## BiRhO3 (R3c)
HSE06 results
unit cell volume (hexagonal axes): 369.0 Å³
number of atoms in the cell: 30
volume per atom: 12.30 Å³

## In3PAs2 (P-3m1)
GFN1-xTB (tight binding) results
unit cell volume (Z = 1): 117.0 Å³

## LaAgZn11 (C2/m)
r²SCAN results
conventional cell volume (Z = 2): 418.3 Å³

## BaTi2O4 (Amm2)
r²SCAN+U results
unit cell volume: 528.4 Å³
number of formula units Z: 6

## Au2Al (Cmc21)
r²SCAN results
cell volume: 204.9 Å³
number of formula units Z: 4

## Zn8S3O2SeTe2 (Pmm2)
MACE-MPA-0 (machine-learned potential) results
conventional cell volume (16 atoms): 322.8 Å³

## Al5N2P3 (R3m)
HISS results
conventional cell volume (hexagonal axes, Z = 3): 476.9 Å³

## Na2MgSnS4 (P2/m)
r²SCAN results
cell volume (8 atoms): 162.0 Å³

## BaAgZnIn (R3m)
PET-OMAD-S (machine-learned potential) results
cell volume V (hexagonal axes, 12 atoms): 327.8 Å³
volume per atom: 27.31 Å³

## Sr2BiAlO6 (R-3)
rev-vdW-DF2 results
unit cell volume (hexagonal axes, 30 atoms): 382.5 Å³

## calcium diantimonide (P21/m)
r²SCAN+rVV10 results
unit cell volume: 172.2 Å³
number of formula units Z: 2
volume per atom: 28.70 Å³

## carbonyl sulfide (R3m)
PET-OMat-S+D3(BJ) (machine-learned potential) results
cell volume V (hexagonal axes, 9 atoms): 191.1 Å³

## La3TeS2 (P-3m1)
PBEsol results
conventional cell volume: 161.9 Å³
number of formula units Z: 1

## InUBr6 (R-3)
r²SCAN+U results
unit cell volume (hexagonal axes, Z = 3): 897.6 Å³

## ordered Si0.75Ge0.25C (Cm)
HSE06 results
conventional cell volume: 341.2 Å³
number of atoms in the cell: 32

## NbHfCN (I-4m2)
PBEsol results
unit cell volume (Z = 4): 180.9 Å³